First-principles data

r2SCAN+rVV10 predicts that a hexagonal Cd (0001)/tetragonal SnO₂ (100) stack has a minimum interfacial distance of 2.26 angstrom and a potential step due to the interface dipole of -2.14 eV. r2SCAN+rVV10 predicts that a pyrochlore Bi₂Ru₂O₇ (110)/cubic antiperovskite Sr₃BiN (110) stack has a minimum interfacial distance of 2.42 angstrom.